First-principles data

GaAgZnTe3 (Cm) by LDA → cell volume V (Z = 2) 345.0 Å³, volume per atom 28.75 Å³
Pd2Au3 (Cmcm) by r²SCAN → cell volume V (20 atoms) 328.4 Å³, volume per atom 16.42 Å³
KRhF6 (R-3) by PBEsol → cell volume V (hexagonal axes, Z = 3) 355.8 Å³, volume per atom 14.82 Å³
YGaCO (P63mc) by r²SCAN → cell volume V 109.5 Å³, number of atoms in the cell 8
Ga4In2AsP3Sb2 (C2) by HISS → cell volume V (24 atoms) 592.6 Å³
α-boron suboxide by PBEsol → cell volume V (hexagonal axes) 305.7 Å³, number of formula units Z 6
CoPt4Mo3 (Cmm2) by OFR2 → cell volume V 233.6 Å³, number of atoms in the cell 16
scandium tantalate (ScTaO4) (P21) by MACE-MPA-0 (machine-learned potential) → cell volume V (12 atoms) 134.4 Å³
ZrRuSr2O6 (P4/mmm) by SevenNet-l3i5 (machine-learned potential) → cell volume V (Z = 1) 137.1 Å³, volume per atom 13.71 Å³
c-boron nitride by HSE06 → cell volume V (Z = 4) 46.51 Å³
Ca2FeCo3Si2P2 (C2) by PBEsol → cell volume V 279.5 Å³, number of formula units Z 2
In2CuNaS4 (I-42m) by r²SCAN+rVV10 → cell volume V 373.0 Å³, number of formula units Z 2